Calculated properties

A neutral indium vacancy (site 4 of 4) in Mg₂In₉Sn intermetallic (P4/mmm, #123) (24-atom supercell) was studied in PBEsol, where its density of states within about 0.4 eV of the Fermi level equals 0.449 states/eV per atom.

Silver incorporated on the copper sublattice in Sc₈PdCu₂ intermetallic (C2/m, #12) (with 12.5% silver) was studied in r2SCAN, where its density of states within about 0.4 eV of the Fermi level equals 0.867 states/eV per atom.

IrCo₂Ni₈ intermetallic (C2/m, #12) was studied in r2SCAN, where its density of states within about 0.4 eV of the Fermi level equals 1.014 states/eV per atom, its spin polarisation near the Fermi level equals -65.44 % and its largest spin moment on one atom equals 1.968 μB.

Within PBEsol, a neutral silver vacancy in Ni₄AgIn intermetallic (F4̄3m, #216) (24-atom supercell) (remark: not the ground state; doubtful) is found to have a density of states within about 0.4 eV of the Fermi level of 1.094 states/eV per atom.

La₂CoPdGe₄Si₂ (P4mm, #99) (superlattice with a 1 + 1 repeat) was studied in HSE06, where its density of states within about 0.4 eV of the Fermi level equals 0.282 states/eV per atom.

Within SCAN, β-PtAl is found to have a density of states within about 0.4 eV of the Fermi level of 0.316 states/eV per atom.

Within HSE06, Pd₃Sn₄ intermetallic (C2/m, #12) is found to have a density of states within about 0.4 eV of the Fermi level of 0.309 states/eV per atom.

A neutral tantalum vacancy (next to 1 Mo and 7 W) in Ta₆W₅Mo intermetallic (Immm, #71) (24-atom supercell) was studied in r2SCAN+SOC, where its density of states within about 0.4 eV of the Fermi level equals 0.822 states/eV per atom.

Within PBEsol, rock-salt HfC (Fm-3m) is found to have a density of states within about 0.4 eV of the Fermi level of 0.152 states/eV per atom.

Ti₆TaSiC₄ (P6̄m2, #187) was studied in r2SCAN, where its density of states within about 0.4 eV of the Fermi level equals 0.441 states/eV per atom.

Within WC, Ta₂RuCo intermetallic (P4/mmm, #123) (at 4 GPa) is found to have a density of states within about 0.4 eV of the Fermi level of 0.925 states/eV per atom and a largest spin moment on one atom of 1.142 μB.

Neutral boron at an interstitial site in Ca₂Ir₃PdGe₄ (calcium iridium palladium germanide) (P4̄m2, #115) (30-atom supercell) was studied in HSE06, where its density of states within about 0.4 eV of the Fermi level equals 0.379 states/eV per atom.

Within PBEsol, a neutral native lanthanum interstitial in La₂AuGa₇ intermetallic (P4̄m2, #115) (30-atom supercell) is found to have a density of states within about 0.4 eV of the Fermi level of 0.381 states/eV per atom.

Ru₄Zn₃NiP₄ (ruthenium zinc nickel phosphide) (P4̄3m, #215) was studied in r2SCAN (remark: doubtful), where its density of states within about 0.4 eV of the Fermi level equals 0.518 states/eV per atom.

Within optB88-vdW, Ag₂PdSn intermetallic (P4/mmm, #123) is found to have a density of states within about 0.4 eV of the Fermi level of 0.397 states/eV per atom.

Phosphorus incorporated on the selenium sublattice (site 3 of 4) in TaMo₃Se₈ (tantalum molybdenum selenide) (Pmm2, #25) (1/16 substitution) was studied in r2SCAN+D3(BJ) (remark: doubtful: the cells may differ in a second way, such as a distortion that only some of them made, so their differences needn't come from the stated change), where its density of states within about 0.4 eV of the Fermi level equals 0.373 states/eV per atom.

Fe4Co6Pd5Pt (P-1) was studied in PBEsol (remark: doubtful: the cells may differ in a second way, such as a distortion that only some of them made, so their differences needn't come from the stated change), where its density of states within about 0.4 eV of the Fermi level equals 1.062 states/eV per atom, its spin polarisation near the Fermi level equals -63.44 % and its largest spin moment on one atom equals 2.791 μB.

Within r2SCAN, aluminum diboride (AlB₂) (P6/mmm, #191) is found to have a density of states within about 0.4 eV of the Fermi level of 0.117 states/eV per atom, a Drude plasma energy (mean over directions) of 9.170 eV, a Drude plasma energy (in the basal plane) of 8.438 eV, a Drude plasma energy (along c) of 10.48 eV, a resistivity times mean free path, ρλ (mean over directions) of 9.210 10⁻¹⁶ Ω m² and a resistivity times mean free path, ρλ (in the basal plane) of 11.17 10⁻¹⁶ Ω m².

Mo₂RuAl₃ intermetallic (P6₃/mmc, #194) was studied in r2SCAN, where its density of states within about 0.4 eV of the Fermi level equals 0.519 states/eV per atom.

Within HSE06, Hf₁₉TiN₈ (hafnium titanium nitride) (P1, #1) is found to have a density of states within about 0.4 eV of the Fermi level of 0.404 states/eV per atom.

Zr₆Al₂BC (Fm3̄m, #225) (superlattice with a 1 + 1 repeat) was studied in HSE06 (remark: doubtful: the average over energy may be far from the value at the Fermi level itself, and can even change the other way), where its density of states within about 0.4 eV of the Fermi level equals 0.373 states/eV per atom.

Within HSE06, tantalum incorporated on the calcium sublattice (site 3 of 3) in SrCa₃Cu₄ intermetallic (P3m1, #156) (1/12 substitution) is found to have a density of states within about 0.4 eV of the Fermi level of 0.557 states/eV per atom.

Within PBEsol, silver incorporated on the nickel sublattice in ZrNi₂Si₂ (zirconium nickel silicide) (I4/mmm, #139) (1/10 substitution) is found to have a density of states within about 0.4 eV of the Fermi level of 0.558 states/eV per atom.

YB2C (Pbam) was studied in MS-B86bl, where its density of states within about 0.4 eV of the Fermi level equals 0.196 states/eV per atom.

Selenium incorporated on the nitrogen sublattice (site 3 of 4) in Hf₃Ti₃C₂N₄ (P4mm, #99) (1/16 substitution) was studied in r2SCAN, where its density of states within about 0.4 eV of the Fermi level equals 0.249 states/eV per atom.

Within rMS-RPBEl, Au₁₀SnGe (gold tin germanide) (P1̄, #2) is found to have a density of states within about 0.4 eV of the Fermi level of 0.321 states/eV per atom.

Within r2SCAN, Ca₄Zn₂N₂BiSb (P4/mmm, #123) (P4/mmm ordering, 100% unlike pairs) is found to have a density of states within about 0.4 eV of the Fermi level of 0.109 states/eV per atom and an energy relative to the I4/mmm order of -0.773 meV/atom.

Within HSE06, NpAs2 (P4/nmm) is found to have a density of states within about 0.4 eV of the Fermi level of 0.321 states/eV per atom, a spin polarisation near the Fermi level of 10.23 % and a largest spin moment on one atom of 2.955 μB. As measured, it has an ordered moment of 1.45 μB (single crystal, for Np, ferromagnetic phase below 18 K, moments along c, neutron diffraction).

A neutral calcium vacancy (next to 2 Ag and 6 Ga) in Ca₆AgGa₅ intermetallic (Cmmm, #65) (36-atom supercell) was studied in HSE06, where its density of states within about 0.4 eV of the Fermi level equals 0.416 states/eV per atom.

A neutral zirconium vacancy (site 1 of 2) in Zr₈ZnN₄ (zirconium zinc nitride) (P1̄, #2) (26-atom supercell) was studied in HSE12s, where its density of states within about 0.4 eV of the Fermi level equals 0.495 states/eV per atom.

Within optB86b-vdW, cadmium incorporated on the cobalt sublattice (14-fold site) in antiperovskite tetracobalt nitride (with 12.5% cadmium) is found to have a density of states within about 0.4 eV of the Fermi level of 1.168 states/eV per atom, a spin polarisation near the Fermi level of -48.27 %, a net spin moment of the cell of 6.475 μB and a largest spin moment on one atom of 1.712 μB.

A neutral scandium vacancy (13-fold site) in Sc₉Al₃N₂ (scandium aluminum nitride) (P3̄m1, #164) (28-atom supercell) was studied in PBEsol, where its density of states within about 0.4 eV of the Fermi level equals 0.713 states/eV per atom.